Calculated properties

| crystal | space group | method | quadrupole coupling size (S) [MHz] | highest NQR line (S) [MHz] |
|---|---|---|---|---|
| CrCuFr2S4 | Fddd | r²SCAN+rVV10 | 8.68 | 4.37 |